Sb2O3 (space group P21/c), (010) in-plane biaxial strain of -2.4% / r²SCAN+D3(BJ) (remark: doubtful: it relaxed to a cell whose proportions differ from the given one's by over 8%) / average in-plane stress (σxx + σyy)/2 (tensile > 0): -2.129 GPa